First-principles data

Within r²SCAN, an isolated Sb impurity in trigonal dimolybdenum carbide (Mo2C) in P-31m is found to have a Mo-site substitutional solution enthalpy of Sb of 3.73 eV, a heat of solution of antimony on the molybdenum sublattice at the solubility limit of 3.73 eV and a volume change per Sb atom substituting for Mo of 5.5 Å³.